Calculated properties

C8H8BrNO2 (space group P21) was studied in r2SCAN+rVV10, where its elastic stiffness C44 equals 7.6 GPa, its elastic stiffness C55 equals 4.9 GPa, its elastic stiffness C66 equals 5.1 GPa, its elastic stiffness C15 equals 0.5 GPa, its elastic stiffness C25 equals 1.0 GPa and its elastic stiffness C35 equals -6.2 GPa.
Within DFT-r2SCAN, α-PrB$_3$O$_6$ is found to have an elastic stiffness C11 of 192 GPa, an elastic stiffness C12 of 83.8 GPa, an elastic stiffness C13 of 112 GPa, an elastic stiffness C22 of 255 GPa, an elastic stiffness C23 of 116 GPa and an elastic stiffness C33 of 221 GPa.
Within r2SCAN+U, Ni$_2$PdF$_6$ (space group P$\bar{3}$1m) is found to have an elastic stiffness C11 of 167 GPa, an elastic stiffness C12 of 94.5 GPa, an elastic stiffness C13 of 87.3 GPa, an elastic stiffness C33 of 109 GPa, an elastic stiffness C44 of 53.0 GPa and an elastic stiffness C15 of -9.1 GPa.
Within DFT-r2SCAN, Cu$_3$Te$_2$Se (space group Imm2) is found to have an elastic stiffness C11 of 76.5 GPa, an elastic stiffness C12 of 51.8 GPa, an elastic stiffness C13 of 64.8 GPa, an elastic stiffness C22 of 79.8 GPa, an elastic stiffness C23 of 66.7 GPa and an elastic stiffness C33 of 78.1 GPa.
Ca$_2$Mn$_2$C$_2$N (space group C2/m) was studied in DFT-r2SCAN, where its elastic stiffness C44 equals 28.2 GPa, its elastic stiffness C55 equals 74.2 GPa, its elastic stiffness C66 equals 63.6 GPa, its elastic stiffness C15 equals -15.9 GPa, its elastic stiffness C25 equals 9.2 GPa and its elastic stiffness C35 equals 5.7 GPa.
Within r2SCAN+rVV10, La$_6$TeSe$_2$S$_3$ (space group C2/m) is found to have an elastic stiffness C44 of 79.0 GPa, an elastic stiffness C55 of 33.0 GPa, an elastic stiffness C66 of 23.8 GPa, an elastic stiffness C15 of 24.5 GPa, an elastic stiffness C25 of -12.0 GPa and an elastic stiffness C35 of -12.4 GPa.
MnMo2F12 (space group P-1) was studied in r2SCAN+U+rVV10, where its elastic stiffness C11 equals 37.3 GPa, its elastic stiffness C12 equals 10.3 GPa, its elastic stiffness C13 equals 11.3 GPa, its elastic stiffness C22 equals 43.1 GPa, its elastic stiffness C23 equals 17.3 GPa and its elastic stiffness C33 equals 32.2 GPa.
Within DFT-r2SCAN, La$_2$SnSi (space group Amm2) is found to have an elastic stiffness C44 of 37.2 GPa, an elastic stiffness C55 of 42.9 GPa and an elastic stiffness C66 of 53.7 GPa.
Within r2SCAN+rVV10 and r2SCAN, low-temperature Tl$_3$PbBr$_5$ is found to have an elastic stiffness C11 of 34.5 GPa, an elastic stiffness C12 of 20.1 GPa, an elastic stiffness C13 of 18.3 GPa, an elastic stiffness C22 of 35.0 GPa, an elastic stiffness C23 of 19.1 GPa and an elastic stiffness C33 of 35.7 GPa.
Within r2SCAN+U, NiV$_2$O$_6$·4H$_2$O (space group C2/c) (remark: elastically unstable) is found to have an elastic stiffness C11 of 82.0 GPa, an elastic stiffness C12 of 17.9 GPa, an elastic stiffness C13 of 27.1 GPa, an elastic stiffness C22 of 69.6 GPa, an elastic stiffness C23 of 10.3 GPa and an elastic stiffness C33 of 63.6 GPa.
MnRhSi (space group Pnma) was studied in DFT-r2SCAN, where its elastic stiffness C44 equals 97.4 GPa, its elastic stiffness C55 equals 77.9 GPa and its elastic stiffness C66 equals 101 GPa.
Within DFT-r2SCAN, Sc$_3$Cu$_4$Zn$_2$ (space group C2/m) is found to have an elastic stiffness C11 of 121 GPa, an elastic stiffness C12 of 87.4 GPa, an elastic stiffness C13 of 81.9 GPa, an elastic stiffness C22 of 173 GPa, an elastic stiffness C23 of 75.1 GPa and an elastic stiffness C33 of 122 GPa.
SiO$_2$ (space group R$\bar{3}$) was studied in DFT-r2SCAN, where its elastic stiffness C11 equals 60.4 GPa, its elastic stiffness C12 equals 28.2 GPa, its elastic stiffness C13 equals -10.8 GPa, its elastic stiffness C33 equals 15.0 GPa, its elastic stiffness C44 equals 11.8 GPa and its elastic stiffness C14 equals -2.6 GPa.
Within r2SCAN+rVV10, Y$_2$ZnTe (space group Cmcm) is found to have an elastic stiffness C44 of 35.5 GPa, an elastic stiffness C55 of 73.8 GPa and an elastic stiffness C66 of 33.9 GPa.
Ga$_2$SeS$_2$ (space group Cc) was studied in DFT-r2SCAN, where its elastic stiffness C46 equals -2.1 GPa.
C$_8$H$_6$O$_6$Pb (space group P$\bar{1}$) was studied in r2SCAN+rVV10, where its elastic stiffness C11 equals 30.0 GPa, its elastic stiffness C12 equals 19.2 GPa, its elastic stiffness C13 equals 15.5 GPa, its elastic stiffness C22 equals 80.5 GPa, its elastic stiffness C23 equals 32.2 GPa and its elastic stiffness C33 equals 106 GPa.
Within DFT-r2SCAN, Cu$_4$MnSe$_4$ (space group I$\bar{4}$2m) is found to have an elastic stiffness C11 of 91.4 GPa, an elastic stiffness C12 of 52.6 GPa, an elastic stiffness C13 of 55.9 GPa, an elastic stiffness C33 of 99.6 GPa, an elastic stiffness C44 of 29.8 GPa and an elastic stiffness C66 of 33.5 GPa.
Within DFT-r2SCAN, Zn$_2$Ga$_3$Sn (space group Cmcm) (remark: elastically unstable) is found to have an elastic stiffness C11 of 75.7 GPa, an elastic stiffness C12 of 51.3 GPa, an elastic stiffness C13 of 56.2 GPa, an elastic stiffness C22 of 74.6 GPa, an elastic stiffness C23 of 58.5 GPa and an elastic stiffness C33 of 65.0 GPa.
Within r2SCAN and HSE06, Cu$_2$VO$_3$(PO$_4$) (space group Cm) is found to have an elastic stiffness C44 of 75.6 GPa, an elastic stiffness C55 of 47.9 GPa, an elastic stiffness C66 of 17.7 GPa, an elastic stiffness C15 of 12.2 GPa, an elastic stiffness C25 of 26.2 GPa and an elastic stiffness C35 of 46.1 GPa.
Within DFT-r2SCAN, Ca$_2$Si$_5$N$_8$ (space group P2$_1$) is found to have an elastic stiffness C11 of 290 GPa, an elastic stiffness C12 of 89.4 GPa, an elastic stiffness C13 of 53.2 GPa, an elastic stiffness C22 of 319 GPa, an elastic stiffness C23 of 119 GPa and an elastic stiffness C33 of 234 GPa.
Within DFT-r2SCAN, Ba$_2$CrPaS$_6$ (space group P2$_1$/c) is found to have an elastic stiffness C46 of -0.2 GPa.
Within DFT-r2SCAN, Pd3AgB (space group Amm2) is found to have an elastic stiffness C44 of 16.8 GPa, an elastic stiffness C55 of 24.9 GPa and an elastic stiffness C66 of 40.2 GPa.
Within r2SCAN+rVV10, Eu(NO$_3$)$_3$ (space group P2$_1$/c) is found to have an elastic stiffness C44 of 5.8 GPa, an elastic stiffness C55 of 10.1 GPa, an elastic stiffness C66 of 11.4 GPa, an elastic stiffness C15 of -2.5 GPa, an elastic stiffness C25 of -3.9 GPa and an elastic stiffness C35 of -3.8 GPa.
Nb$_4$Cu$_3$ (space group P6/mmm) was studied in DFT-r2SCAN, where its elastic stiffness C11 equals 270 GPa, its elastic stiffness C12 equals 165 GPa, its elastic stiffness C13 equals 99.8 GPa, its elastic stiffness C33 equals 353 GPa and its elastic stiffness C44 equals 72.3 GPa.